First-principles data

We ran MACE-MPA-0+D3(BJ) (machine-learned potential) on Ga2TeSe [P3m1] and found that its unit cell volume is 214.8 Å³ and its number of atoms in the cell is 8.
When Cu$_{2}$CdSnTe$_{3}$S [Cm] is calculated with r²SCAN+D3(BJ), the unit cell volume (Z = 2) is 435.9 Å³ and the volume per atom is 27.24 Å³.